Simulation summary

When Sn2Pb2SSe2Te (Pmm2) is calculated with PET-MAD-S 1.6 (machine-learned potential), the volume of the unit cell (8 atoms) is 241.4 Å³ and the volume per atom is 30.18 Å³.